Simulation summary

When a randomly mixed alloy of SrW0.1Mo0.9O4 (space group I4_1/a) is calculated with r²SCAN, the heat of formation is -2.78 eV atom⁻¹.
We ran r²SCAN on LaCu2 (space group I4_1/amd) and found that its unscreened Drude plasma energy is 4.01 eV, its smallest eigenvalue of the unscreened plasma frequency tensor is 3.91 eV, its lowest plasmon frequency is 11.69 eV, its plasmonic quality factor −ε_1/ε_2 at 633 nm is 0.86, its fraction of incident sunlight absorbed by an opaque specimen is 35 % and its daylight transmission at 10 nm thickness is 38 %.
We ran r²SCAN on La3Ir4Si4 (space group Immm) and found that its modulus of rigidity is 61.5 GPa, its tensile modulus is 162 GPa, its ν is 0.31, its ρ is 10 g cm⁻³, its bulk modulus is 143 GPa and its universal anisotropy index A^U is 0.18.
When the (001) surface of Ba2CaO2F2 (space group I4/mmm) (ending in F over Ba) is calculated with r²SCAN, the directionally averaged tensile surface stress is 1.2 N/m.
We ran r²SCAN on EuCo2Ga8 (space group Pbam) and found that its volume is 15.9 Å³ per atom.
When Ti2MnPdSb2 (space group R3m) is calculated with r²SCAN, the normalized volume derivative of the magnetic moment, (V/M)(dM/dV) is 2.76 and the bulk modulus is 99.9 GPa.
We ran r²SCAN on ZrRuRhPt (space group Pmmm) and found that its density of electronic states at ε_F is 0.87 per eV per atom.
When TiFe2Co3 (space group Cmmm) is calculated with r²SCAN, the avg. Bader vol. (Ti) is 9.3 Å^3, the avg. Bader vol. (Fe) is 11.5 Å^3 and the avg. Bader vol. (Co) is 13.4 Å^3.
We ran r2SCAN+rVV10 on Rb2BeGeSe4 (space group Fddd) and found that its hull distance is 29 meV atom⁻¹, its cohesive energy of the solid is 3.53 eV atom⁻¹ and its ρ is 3.98 g cm⁻³.
When Sc4C2SeS (space group P-6m2) is calculated with HSE, the theoretical minimum direct band gap is 1.30 eV and the theoretical fundamental gap including spin–orbit effects is 0.00 eV.
We ran r²SCAN on Sr3Nb2CS4 (space group Cmmm) and found that its largest local moment is 0.49 μB, its magnetization is 0.00 T, its magnitude of the spin polarisation of the Fermi-level density of states is 0.00 % and its energetic preference for ferromagnetism over the lowest-lying alternative ordering is -32 meV per magnetic atom.
We ran r²SCAN on HfZrCTe (space group P-3m1) and found that its density of electronic states at ε_F is 0.20 per eV per atom.
We ran r2SCAN+rVV10 on sodium(110)/ditungsten carbide (101) and found that its interfacial work of separation is 1.61 J/m2, its work of adhesion (capped at twice the metal surface energy) is 0.53 J/m2, its contact angle (CA) is 0 ° and its interfacial spacing d is 1.93 Å.
When HfRhAl (space group Pnma) is calculated with r²SCAN, the density of electronic states at ε_F is 0.47 per eV per atom.
When the sulfur vacancy in W3Se4S2 (space group P-6m2) is calculated with r2SCAN+rVV10 with HSE06 band edges (remark: further charges may be stable; The perfect crystal gains by a distortion that a defect or a carrier set off in another calculation, so it is probably unstable at 0 K, and these numbers are for the undistorted form), the unpaired electron number in the q = 0 state is 0.00 and the unpaired electron number in the q = -1 state is 1.
We ran r²SCAN on Y2Co2Zn3 (space group C2/m) and found that its PDOS(E_F) of yttrium 4d orbitals per eV per atom of Y is 0.56, its PDOS(E_F) of cobalt 3d orbitals per eV per atom of Co is 0.59 and its PDOS(E_F) of zinc 3d orbitals per eV per atom of Zn is 0.007.
When AsTe5 (space group Cmmm) is calculated with r2SCAN+rVV10, the heat of formation is 0.08 eV atom⁻¹.
We ran r²SCAN on the Pd3Te2 (0 1 0) surface (space group Ibam) (5.5-Å-thick slab) and found that its DOS within ~0.2 eV of E_F is 0.715 states/eV per atom.
We ran r²SCAN on Ag3AuSe2 (space group R32) and found that its VB1–VB2 splitting is 0.90 eV.
We ran r2SCAN+rVV10 on the Cd2ZnSe3 (3 3 -1) surface (space group Cc) and found that its γ_surf is 0.50 J/m2.
We ran TASK on arsenic(V) chloride (space group C2/m) (at a pressure of 2 GPa) and found that its electron effective mass m* is 0.60 m_0.
We ran r²SCAN on Sc2O2Te (space group P6_3/mmc) and found that its mean Bader charge on scandium atoms is 1.95 e, its mean Bader charge on oxygen atoms is -1.39 e and its mean Bader charge on tellurium atoms is -1.13 e.
We ran r²SCAN on InAl2As3 (space group Imm2) (uniaxially strained by +2% along [001]) and found that its theoretical band gap is 1.52 eV.
We ran r²SCAN on HfZrPt (space group Fmmm) and found that its PDOS(E_F) of hafnium 5d orbitals per eV per atom of Hf is 0.95, its PDOS(E_F) of zirconium 4d orbitals per eV per atom of Zr is 1.04 and its PDOS(E_F) of platinum 5d orbitals per eV per atom of Pt is 0.17.